1. Cu1 Ir1 Nb1 Rh1 (F4̄3m): DFT (r2SCAN) formation energy per atom -0.40 eV per atom